Computed values

## Rb2CuF5 (P4/mmm)
r²SCAN shifted to the HSE06 gap results
ordinary refractive index at 589 nm: 1.52
refractive index along the c axis at 589 nm: 1.67

## C₁₉H₁₇NaO₁₉Zn₃ (P1, no. 1)
r²SCAN+rVV10 shifted to the HSE06 gap results
RI at 589 nm (vibration direction 25° from a): 1.53
refractive index at 589 nm for light polarized at 27° to b: 1.85
refractive index (589 nm, 5° from c): 1.86

## PbAsO₂Cl (P2₁2₁2₁, no. 19)
r²SCAN shifted to the HSE06 gap results
a-axis refractive index at 589 nm: 2.13
refractive index at 589 nm for light polarized along b: 2.16
refractive index along the c axis at 589 nm: 2.12

## Ba₆AsP₂N (P2₁/c, no. 14)
r²SCAN+rVV10 shifted to the HSE06 gap results
a-axis refractive index at 589 nm: 3.47
index of refraction at 589 nm for light polarized perpendicular to the ab-plane: 3.51
refractive index at 589 nm for light polarized along b: 3.75

## RbK₂CaI₅ (rubidium potassium calcium iodide) (Immm, no. 71)
r²SCAN+rVV10 shifted to the HSE06 gap results
a-axis refractive index at 589 nm: 1.81
refractive index at 589 nm for light polarized along b: 1.80
refractive index along the c axis at 589 nm: 1.80

## RbKH₂Cl₄ (I422, no. 97)
r²SCAN shifted to the HSE06 gap results
ordinary refractive index at 589 nm: 1.66
refractive index along the c axis at 589 nm: 1.55

## C₁₀H₈Cl₃N₃OS (P-1, no. 2)
r²SCAN+rVV10 shifted to the HSE06 gap results
refractive index at 589 nm for light polarized at 39° to b: 1.69
refractive index (589 nm, 24° from c): 2.12
RI at 589 nm (vibration direction 31° from a): 3.14

## Y2PoO2 (I4/mmm)
r²SCAN shifted to the HSE06 gap + SOC results
ordinary refractive index at 589 nm: 3.21
refractive index along the c axis at 589 nm: 2.64